Computed values

NiAl3 (Pnma)
functional: r²SCAN
zero point swelling: 0.69 % of volume
volume at 300 K: 14.51 Å³/atom
density at 300 K: 4.00 g/cm³
static bulk modulus: 125 GPa
bulk modulus at 0 K: 122 GPa
bulk modulus at 300 K: 119 GPa
experimental value: density = 3.95 g/cm³ (ε)